Computed values

LaSc4Cu5 intermetallic (#123) / DFT (r2SCAN) / shear modulus: 39 GPa / Young's modulus: 101 GPa
Y6P3TeS2 (#12) / DFT (r2SCAN) / shear modulus: 56.2 GPa / Young's modulus: 138 GPa / Poisson ratio: 0.23 / density: 4.83 g/cm³ / hydrostatic bulk modulus: 84.9 GPa / universal anisotropy index: 0.65
Fe2Rh intermetallic (#65) / DFT (r2SCAN) / shear modulus: 107 GPa / Young's modulus: 274 GPa / Poisson ratio: 0.28 / density: 9.24 g/cm³ / hydrostatic bulk modulus: 210 GPa / universal anisotropy index: 0.19
gallium phosphate (GaPO4) (#4) / DFT (r2SCAN) / shear modulus: 15.0 GPa / Young's modulus: 36.9 GPa / Poisson ratio: 0.23 / density: 3.04 g/cm³ / hydrostatic bulk modulus: 21.7 GPa / universal anisotropy index: 1.6; vs lab value: GaPO4 (P3121): density 3570 kg/m³
MnRuSn4 intermetallic (#97) / DFT (r2SCAN) / shear modulus: 59.9 GPa / Young's modulus: 149 GPa / Poisson ratio: 0.24 / density: 8.71 g/cm³ / hydrostatic bulk modulus: 96.5 GPa / universal anisotropy index: 0.11
strontium nickel copper silicide SrNiCuSi (#164) / DFT (r2SCAN) / shear modulus: 39.3 GPa / Young's modulus: 101 GPa / Poisson ratio: 0.28 / density: 5.24 g/cm³ / hydrostatic bulk modulus: 74.4 GPa / universal anisotropy index: 2.5
Rh2InGa (Fm-3m) / r²SCAN+rVV10 / shear modulus: 38 GPa / Young's modulus: 108 GPa
niobium digermanide (NbGe2) (#70) / DFT (r2SCAN) / shear modulus: 98.5 GPa / Young's modulus: 242 GPa / Poisson ratio: 0.23 / density: 8.08 g/cm³ / hydrostatic bulk modulus: 141 GPa / universal anisotropy index: 0.33; vs lab value: NbGe2 (CrSi2 type, P6222): density 8.295 g/cm³ (X-ray density)